Calculated properties

crystal, space group, functional, result
Ba2Pt, R-3m, r2SCAN+rVV10, "conventional cell volume (hexagonal axes, 9 atoms) 399.7 Å³"
Li2TlSbBr6, #148, PET-OMat-S (machine-learned potential), "volume of the unit cell (hexagonal axes, 30 atoms) 1023 Å³"
Rh, Fm-3m, r2SCAN, cell volume 55.04 Å³; number of atoms in the cell 4; volume per atom 13.76 Å³
Pb8SSe7, #47, rev-vdW-DF2, unit-cell volume (16 atoms) 463.9 Å³